Computed values

We ran r²SCAN on orthorhombic CuZnRhO4 in Imma and found that its phonon band center is 359 1/cm, its Debye temperature from the mean phonon frequency is 690 K, its largest phonon band gap is 8 1/cm, its phonon zero-point energy E_ZP is 66.8 meV/atom and its isochoric specific heat capacity (298 K) is 0.452 J/(g K).
We ran r2SCAN+rVV10 on Fr2NaCmBr6 in Fm-3m and found that its francium phonon band centre is 32 1/cm, its sodium phonon band centre is 168 1/cm, its average phonon frequency ⟨ω⟩ for Cm atoms is 86 1/cm and its bromine phonon band centre is 83 1/cm.